{"compound": "CaYS2", "space_group": "P4/mmm, tetragonal", "method": "WC", "volume of the unit cell (4 atoms) [Å³]": 84.56, "volume per atom [Å³]": 21.14}
{"compound": "Hf2Ta2C3N", "space_group": "Pmmm", "method": "PET-OMAD-S (machine-learned potential)", "volume of the unit cell [Å³]": 91.21, "number of atoms in the cell": 8}
{"compound": "HfRhGe", "space_group": "Pnma, orthorhombic", "method": "r2SCAN", "volume of the unit cell [Å³]": 196.1, "number of formula units Z": 4}
{"compound": "RbBa2P5O15", "space_group": "Pc, monoclinic", "method": "LAK", "volume of the unit cell [Å³]": 693.7, "number of atoms in the cell": 46, "volume per atom [Å³]": 15.08}
{"compound": "Hf2CoSn", "space_group": "P21/m", "method": "r²SCAN+rVV10", "volume of the unit cell (8 atoms) [Å³]": 153.6}
{"compound": "Ga2Al3P5", "space_group": "I-4m2, tetragonal", "method": "r2SCAN", "volume of the unit cell [Å³]": 408.8, "number of formula units Z": 2}
{"compound": "NbMo4", "space_group": "Fmmm, orthorhombic", "method": "PET-MAD-S 1.6 (machine-learned potential)", "volume of the unit cell (Z = 4) [Å³]": 323.8}
{"compound": "shandite-type Rh3Pb2Se2", "method": "r2SCAN", "volume of the unit cell (hexagonal axes, Z = 3) [Å³]": 423.1}
{"compound": "Al31Si16BiTe16", "space_group": "P2, monoclinic", "method": "HSEsol", "volume of the unit cell [Å³]": 1673, "number of atoms in the cell": 64}
{"compound": "PtZr4N3", "space_group": "P63/mmc, hexagonal", "method": "r2SCAN", "volume of the unit cell (Z = 2) [Å³]": 222.9}
{"compound": "CsK2As", "space_group": "Fm-3m, cubic", "method": "r2SCAN", "volume of the unit cell [Å³]": 565.4, "number of formula units Z": 4, "volume per atom [Å³]": 35.34}
{"compound": "NdSmO3", "space_group": "R-3, rhombohedral", "method": "HSE06+D3", "volume of the unit cell (hexagonal axes, 30 atoms) [Å³]": 473.4, "volume per atom [Å³]": 15.78}
{"compound": "VAu5", "space_group": "P4/mmm, tetragonal", "method": "HSE06", "remark": "not the ground state; doubtful", "volume of the unit cell [Å³]": 100.7, "number of atoms in the cell": 6}
{"compound": "LaRe2B2", "space_group": "I4/mmm", "method": "r2SCAN", "volume of the unit cell (10 atoms) [Å³]": 171.7}
{"compound": "Al4AsSb3", "space_group": "Pmm2, orthorhombic", "method": "PBEsol", "volume of the unit cell [Å³]": 219.8, "number of formula units Z": 1}
{"compound": "AlInN2", "space_group": "Pmma, orthorhombic", "method": "rev-vdW-DF2", "volume of the unit cell [Å³]": 135.7, "number of formula units Z": 2}
{"compound": "ZrNb3C4", "space_group": "I4/mmm, tetragonal", "method": "GAM", "volume of the unit cell [Å³]": 183.0, "number of formula units Z": 2}
{"compound": "Sc3AsOS2", "space_group": "C2/m, monoclinic", "method": "MACE-MPA-0 (machine-learned potential)", "volume of the unit cell [Å³]": 543.0, "number of atoms in the cell": 28}
{"compound": "LiMn2BO6", "space_group": "Fdd2", "method": "r²SCAN+U", "volume of the unit cell (80 atoms) [Å³]": 687.2}
{"compound": "Zr2Fe2Al", "space_group": "Immm", "method": "r2SCAN", "volume of the unit cell (10 atoms) [Å³]": 168.2, "volume per atom [Å³]": 16.82}
{"compound": "Ca11Cd(O2)6F12", "space_group": "P1", "method": "r2SCAN", "volume of the unit cell (36 atoms) [Å³]": 468.7}
{"compound": "Heusler Ni2HfAl", "space_group": "Fm-3m, cubic", "method": "BLYP", "volume of the unit cell [Å³]": 234.4, "number of formula units Z": 4, "volume per atom [Å³]": 14.65}
{"compound": "CsRbLiBiO4", "space_group": "Cmc21, orthorhombic", "method": "r2SCAN", "volume of the unit cell (Z = 4) [Å³]": 656.0}
{"compound": "MgCd3O4", "space_group": "Pm-3m, cubic", "method": "SevenNet-l3i5 (machine-learned potential)", "volume of the unit cell [Å³]": 103.3, "number of formula units Z": 1}